DFT results

Within DFT-HSE06, Si_O in a-Si33.33O66.67 (arithmetic mean over sites) (remark: this method failed its lab check; a learned potential made the glass; HSE06 spreads holes too much in silica) is found to have an effective correlation energy U (charge +1) of 0.85 eV, an effective correlation energy U (charge 0) of 2.43 eV and an effective correlation energy U (charge -1) of 0.96 eV. Within DFT-HSE06, Pt on Si's site in amorphous Si4O5N2 (mean over sites) (remark: this method failed its lab check in oxides; a learned potential made the glass; HSE06 spreads holes too much in silica) is found to have an effective correlation energy U (charge -1) of 1.48 eV. Fe_Si in a-Si40N40O20 (arithmetic mean over sites) was studied in DFT-HSE06 (remark: this method failed its lab check in oxides; a learned potential made the glass; only 2 of 6 sites gave a value), where its effective correlation energy U (charge 0) equals 1.01 eV. An oxygen interstitial in glassy O-In-Ga-Zn (14.3 at.% In, 14.3 at.% Ga and 14.3 at.% Zn, balance O) (site average) was studied in DFT-HSE06 (remark: this method failed its lab check; a learned potential made the glass), where its effective correlation energy U (charge 0) equals 1.01 eV and its effective correlation energy U (charge -1) equals -0.66 eV.